Calculated properties

compound, space group, system, method, remark, result
Be2SnGeP4, I-4, -, HSE06, -, calculated least direct gap 1.85 eV; calculated band gap with spin-orbit coupling 1.59 eV; calculated least direct gap with spin-orbit coupling 1.81 eV
IrLiS2, P-3m1, -, r2SCAN, -, lowest optical phonon at the zone centre (negative if imaginary) 163.6 cm⁻¹; mean electronic relative permittivity 10.02; long-wavelength refractive index (mean over directions) 3.166
ZnPtIrHf, I-4m2, -, r2SCAN, -, mean Bader basin volume (Hf) 11.6 Å³; mean Bader basin volume (Ir) 20.0 Å³; mean Bader basin volume (Pt) 19.7 Å³; mean Bader basin volume (Zn) 11.3 Å³
PuPtCd2O6, C2/m, -, r2SCAN+U, -, net magnetic moment 0.20 μB/atom
BiSn2Cu6Ni3, P3m1, -, SevenNet-l3i5 (machine-learned potential), without LO-TO splitting, highest zone-center phonon frequency 216 cm-1
C24H20Cd2Cl2N12O2, P-1, -, r2SCAN+rVV10, -, bulk over shear modulus 1.81; longitudinal sound speed 3.19 km/s; transverse sound speed 1.80 km/s; mean sound speed 2.00 km/s; Debye temperature 266 K; minimum lattice thermal conductivity 0.75 W/(m K)
Cu2Ru3W, P4/mmm, keeping the WPt3Cu2 lattice, PBEsol, -, "resistivity times mean free path, ρλ (along c) 11.36 10⁻¹⁶ Ω m²"
BaFeB, P4/nmm, -, r2SCAN+rVV10, -, states at the Fermi level 0.61 per eV per atom